{"formula": "ZnTe with 10% CdTe, doped with 10^17.9 cm⁻³ P, grown at 950 °C with anion share 0.48 and 10^−1 bar of hydrogen, annealed at 400 °C", "xc": "VASP (PBEsol)", "remark": "in holes, at the solubility limit", "log10 of the doping limit per cm³": 20.04}
{"formula": "zinc-doped GaSb with a dopant concentration of 10^18.2 cm⁻³, annealed at 350 °C after growth at 400 °C, an anion share of 0.6 and a hydrogen partial pressure of 10^−3 bar", "xc": "VASP (PBEsol with hybrid band edges)", "remark": "in holes, at the solubility limit", "log10 of the doping limit per cm³": 20.01}
{"formula": "4H-SiC crystal grown in hydrogen (10^−1 bar, 2200 °C, anion share 0.9) with Al incorporated at 10^18.8 cm⁻³", "xc": "Our DFT code (r²SCAN)", "remark": "hydrogen from H2 or its compound with the anion, whichever gives it the lower chemical potential; in holes, at the solubility limit", "log10 of the doping limit per cm³": 20.64}
{"formula": "SiGe:B (10% Ge, N_B = 10^19.55 cm⁻³, T_growth = 650 °C)", "xc": "VASP (PBEsol)", "remark": "in holes, at the solubility limit", "log10 of the doping limit per cm³": 18.91}